Calculated properties

At the r2SCAN+rVV10 level, CuSnIrS4 (Imma) shows a formation energy of -0.6 eV per atom.

At the r2SCAN+rVV10 level, SrGeAs₂ (I4̄2d, no. 122) shows a mean Bader basin volume (Sr) of 20.9 Å³, a mean Bader basin volume (Ge) of 18.6 Å³ and a mean Bader basin volume (As) of 32.9 Å³.

According to HSE06, CaCo(PO₄)₂ (C2/m, no. 12) has a calculated gap of one spin of 2.84 eV.

According to r²SCAN, CaPdAu4 (F-43m) has a states at Fermi level with spin-orbit coupling of 0.24 per eV per atom.

According to r²SCAN, Y₄Ir₂Cu (R3̄m, no. 166) has a reflectance (450 nm) of 41 %, a reflectance (550 nm) of 44 %, a reflectance (633 nm) of 53 % and a reflectance (650 nm) of 53 %.

According to r²SCAN, Ca₂Mg₃Au₂Al (Cm, no. 8) has a bulk modulus of 51 GPa.

At the r²SCAN level, RuTaO₄ (I4₁md, no. 109) shows an interband ε2 (3 eV) of 5.6 and an interband ε2 (5 eV) of 3.5.

At the r²SCAN level, full-Heusler Co₂CrGa shows an absorption of a small sphere in water (400 to 700 nm) of 6.5 μm²/μm³ and an absorption of a small sphere in water (700 to 1350 nm) of 4.4 μm²/μm³.

According to MACE-MPA-0 (machine-learned potential), a Zn atom occupying a Fe lattice site in FeNiGa₂ (P4/mmm, no. 123) (substituted fraction x = 1/8) has a substitution energy of 0.9 eV.

At the PBEsol level, a (110)-oriented W₃CoGa₂C surface (Fd3̄m, no. 227) (spin polarisation off) shows a surface energy of 2.5 J/m².

At the r²SCAN level, BaSrGeO4 (P212121) (at 300 K) shows a cubic forces at classical thermal displacements percent of harmonic of 17, a four phonon percent of heat carrying phonons scattering of 18 and a tunnelling percent of conductivity of 37.

At the r²SCAN level, LaMnNiGe₂ (I4̄m2, no. 119) shows an interband ε2 (3 eV) of 11 and an interband ε2 (5 eV) of 9.9.

At the r²SCAN level, Y₂Zr₅O₁₃ (P1, no. 1) shows a density of 5.81 g/cm³, an energy above competing phases of 7 meV/atom and a cohesive energy of 7.48 eV/atom.

At the r²SCAN level, ZrNiP₂ (P4/nmm, no. 129) shows a states at the Fermi level per eV per atom of its element (Zr 4d) of 0.20, a states at the Fermi level per eV per atom of its element (Ni 3d) of 0.34 and a states at the Fermi level per eV per atom of its element (P 3p) of 0.18.

At the PBEsol level, Pb₂SrS₃ (P3̄m1, no. 164) shows a formation energy of -1.1 eV per atom.

At the LDA level, a neutral interstitial H atom in Na₂TlAs (P2₁/m, no. 11) (supercell size: 32 atoms, reference: pure elements) (remark: doubtful: it includes the strain energy of another functional's geometry) shows a formation energy of 0.3 eV.

At the r2SCAN+rVV10 with HSE06 band edges level, P-3m1 MgI2(0001) on P42/mnm SnO2(100), fit 2 shows a valence offset (film less substrate) of 2.32 eV and a conduction offset (film less substrate) of 3.61 eV.

According to r²SCAN, MoFe₄Pt₅ (P4/mmm, no. 123) has a largest spin moment within a sphere of 3.29 μB.

At the r²SCAN level, HgP₂ (P4₃2₁2, no. 96) shows a formation energy of 0.0 eV per atom.

According to r²SCAN, Y₂Al₃Ge (Pmm2, no. 25) has a bulk modulus of 74 GPa.

At the r²SCAN level, Ag₂PtIn (P4/mmm, no. 123) shows an electrons per atom (filled shells, Ag 4d) of 9.8, a band centre from the Fermi level (filled shells, Ag 4d) of -5.14 eV, an electrons per atom (filled shells, Pt 5d) of 9.2, a band centre from the Fermi level (filled shells, Pt 5d) of -3.00 eV, an electrons per atom (filled shells, In 5s) of 1.3 and a band centre from the Fermi level (filled shells, In 5s) of -6.35 eV.

According to r²SCAN, BaRuVO₆ (P312, no. 149) has an electrons per atom (filled shells, Ba 5p) of 5.9, a band centre from the valence band top (filled shells, Ba 5p) of -10.92 eV, an electrons per atom (filled shells, Ru 4d) of 5.5, a band centre from the valence band top (filled shells, Ru 4d) of -4.33 eV, an electrons per atom (filled shells, V 3d) of 2.8 and a band centre from the valence band top (filled shells, V 3d) of -4.11 eV.

At the r²SCAN level, V₄GaAl₄ (I4/mmm, no. 139) shows a quadrupole coupling size (Ga) of 20.2 MHz, a highest NQR line (Ga) of 10.1 MHz, a field gradient Vzz (Al) of -1.90 ×10²¹ V/m², a field gradient's asymmetry (Al) of 0.61, a quadrupole coupling size (Al) of 6.72 MHz and a highest NQR line (Al) of 1.90 MHz.

At the PBEsol level, Na₅BrI₄ (I4/mmm, no. 139) shows a static dielectric constant of 9.

At the r2SCAN+rVV10 level, monoclinic Cu₆Sn₅(110) on top of orthorhombic LaAsTe(100) shows a shortest distance across of 2.57 Å and an interface dipole of 2.07 eV.

At the PBEsol level, CuIn3P2Se2 (P-4m2) shows a bulk modulus of 65 GPa.

According to HSE06 + spin-orbit coupling, mobile holes (h⁺) in paraelectric BaAl₂O₄ has a Seebeck coefficient at 900 K (doping 1e+18 per cm³) of 838 μV/K, a Seebeck coefficient at 900 K (doping 1e+19 per cm³) of 640 μV/K, a Seebeck coefficient at 900 K (doping 1e+20 per cm³) of 441 μV/K and a Seebeck coefficient at 900 K (doping 1e+21 per cm³) of 240 μV/K.

According to r²SCAN, a (0001)-oriented HfTi₂C₂ surface (R3̄m, no. 166) (top layer Ti, then C) has a surface energy of 1.8 J/m².

According to r²SCAN, Y3Mg2TiS8 (R-3m) has a mean Bader charge (Y) of 2.04 e, a mean Bader charge (Mg) of 1.69 e, a mean Bader charge (Ti) of 1.75 e and a mean Bader charge (S) of -1.41 e.

According to r²SCAN, Ba3Ag2Au3 (Cmcm) has a states at Fermi level with spin-orbit coupling of 0.41 per eV per atom.

At the r²SCAN level, Ca₃Cu₂Ga₄ (C2/m, no. 12) shows a colour CIELAB (L*) of 85, a colour CIELAB (a*) of -3, a colour CIELAB (b*) of 10 and a colour CIELAB (C*) of 10.

At the r²SCAN level, Sc₄Zr₂Ti₃Al₁₉ (Pmmm, no. 47) (remark: the magnetic order is undecided) shows a magnetic moment of 0.0 μB per atom.